CuMoO4 [P21/c]
functional: r2SCAN
hole mass (along b): 5.8 m_e
hole mass (at 2° from a): 27 m_e
hole mass (at 2° from the normal to the ab plane): 43 m_e

AcSr$_{2}$KSe$_{4}$ [P2/m, No. 10]
functional: r2SCAN+rVV10
hole mass (along [101]): 0.79 m_e
hole mass (along b): 1.1 m_e
hole mass (at 2° from [10−1]): 2.1 m_e

Cs$_{4}$OCl$_{2}$ [C2/m, No. 12]
functional: r2SCAN+rVV10
hole mass (along b): 1.8 m_e
hole mass (along a): 14 m_e

AlH$_{5}$C$_{6}$OCl$_{2}$ [P-1, No. 2]
functional: r2SCAN+rVV10
hole mass (along a): 1.1 m_e
hole mass (at 24° from [111]): 3.0 m_e

BaMgP2O7 [P21/c]
functional: r2SCAN
hole mass (along a): 6.8 m_e
hole mass (along b): 30 m_e

NaAgBe2Cl6 [C2/c]
functional: r2SCAN
hole mass (at 18° from the normal to the bc plane): 5.4 m_e
hole mass (along b): 20 m_e
hole mass (at 18° from c): 42 m_e

RuMg$_{2}$O$_{4}$ [P4$_{1}$22, No. 91]
functional: r2SCAN
hole mass (in the ab plane): 18 m_e
hole mass (along c): 3.0 m_e

LiK$_{2}$AsO$_{4}$ [C2/m, No. 12]
functional: r2SCAN
hole mass (at 16° from c): 7.1 m_e
hole mass (across that direction): 25 m_e

Tl$_{6}$SI$_{4}$ [P4/mnc, No. 128]
functional: r2SCAN+rVV10
hole mass (in the ab plane): 0.67 m_e
hole mass (along c): 0.22 m_e

Cr$_{2}$C$_{3}$N$_{6}$ [R-3c, No. 167]
functional: r2SCAN
hole mass (in the ab plane): 3.6 m_e
hole mass (along c): 0.47 m_e

ZrThN$_{2}$Te [P2$_{1}$/m, No. 11]
functional: r2SCAN
hole mass (along b): 0.24 m_e
hole mass (at 6° from [101]): 1.1 m_e
hole mass (along [10−1]): 2.5 m_e

MnZnCa$_{2}$O$_{5}$ [Cmc2$_{1}$, No. 36]
functional: r2SCAN+U
hole mass (along a): 1.3 m_e
hole mass (along c): 2.8 m_e
hole mass (along b): 5.5 m_e

K3GdSb2O6 [P-3m1]
functional: r2SCAN
hole mass (in the ab plane): 1.0 m_e
hole mass (along c): 1.8 m_e

InY$_{2}$K$_{3}$S$_{6}$ [C2/m, No. 12]
functional: r2SCAN+rVV10
hole mass (along a): 1.1 m_e
hole mass (along b): 1.2 m_e
hole mass (normal to the ab plane): 4.5 m_e

K2LiMgCl5 [Cmc21]
functional: r2SCAN+rVV10
hole mass (along a): 1.1 m_e
hole mass (along c): 37 m_e

(NH$_{4}$)$_{3}$KCu$_{2}$Cl$_{8}$·4H$_{2}$O [P-4, No. 81]
functional: r2SCAN+rVV10
hole mass (in the ab plane): 2.3 m_e
hole mass (along c): 3.6 m_e

Ag$_{2}$Ba$_{2}$Se$_{3}$ [C2/m, No. 12]
functional: r2SCAN+rVV10
hole mass (along b): 0.32 m_e
hole mass (at 5° from c): 1.7 m_e
hole mass (at 5° from the normal to the bc plane): 3.2 m_e

RbNbAs$_{2}$O$_{8}$ [C2/m, No. 12]
functional: r2SCAN
hole mass (at 19° from [10−1]): 3.0 m_e
hole mass (along b): 5.0 m_e
hole mass (at 18° from [101]): 13 m_e

C7H8ClNOZn [P212121]
functional: r2SCAN+rVV10
hole mass (along a): 11 m_e
hole mass (along b): 20 m_e

C$_{12}$H$_{9}$GdN$_{2}$O$_{8}$ [Cc, No. 9]
functional: r2SCAN+rVV10
hole mass (along c): 3.9 m_e
hole mass (along b): 4.6 m_e

C16H12N2O5 [P-1]
functional: r2SCAN+rVV10
hole mass (at 10° from the normal to the ac plane): 9.3 m_e

Ag2PHSe4 [P1]
functional: r2SCAN
hole mass (at 21° from [111]): 0.69 m_e
hole mass (at 12° from [10−1]): 1.0 m_e
hole mass (at 9° from [1−11]): 4.0 m_e

CuAt [I4/m, No. 87]
functional: r2SCAN+rVV10
hole mass (in the ab plane): 15 m_e
hole mass (along c): 0.21 m_e

La2TeO6 [P321]
functional: r2SCAN
hole mass (in the ab plane): 13 m_e
hole mass (along c): 2.4 m_e

LaTeI [Pmmn, No. 59]
functional: r2SCAN+rVV10
hole mass (along b): 0.21 m_e
hole mass (along a): 1.4 m_e
hole mass (along c): 6.1 m_e

AgSO4·H2O [P-1]
functional: r2SCAN
hole mass (at 6° from c): 9.5 m_e
hole mass (at 28° from the normal to the bc plane): 17 m_e
hole mass (at 32° from b): 28 m_e

MnZn$_{4}$Se$_{4}$S [Imm2, No. 44]
functional: r2SCAN
hole mass (along b): 0.49 m_e
hole mass (along c): 1.1 m_e
hole mass (along a): 5.7 m_e

PuLi$_{2}$Rb$_{2}$O$_{4}$ [C2/m, No. 12]
functional: r2SCAN
hole mass (at 6° from a): 11 m_e

NaCuMnSe2 [P3m1]
functional: r2SCAN
hole mass (in the ab plane): 0.62 m_e
hole mass (along c): 20 m_e

NbFr$_{2}$F$_{6}$ [C2/m, No. 12]
functional: r2SCAN
hole mass (along b): 19 m_e

TbSb$_{3}$S$_{6}$ [P2$_{1}$/m, No. 11]
functional: r2SCAN+rVV10
hole mass (along b): 0.76 m_e
hole mass (at 13° from [10−1]): 1.2 m_e
hole mass (at 12° from [101]): 1.6 m_e

VO$_{2}$(R)
functional: r2SCAN+U
hole mass (in the ab plane): 2.9 m_e
hole mass (along c): 1.3 m_e